monoclinic TaMoC (#12)
functional: r2SCAN meta-GGA
shear modulus μ: 151 GPa
E: 383 GPa
ν: 0.26
density: 12.2 g/cc
bulk modulus B: 271 GPa
elastic anisotropy index Aᵁ: 0.31

orthorhombic Sr3Zn3In2 (#63)
functional: r2SCAN meta-GGA
shear modulus μ: 17.7 GPa
E: 45.7 GPa
ν: 0.29
density: 5.13 g/cc
bulk modulus B: 36.2 GPa
elastic anisotropy index Aᵁ: 0.37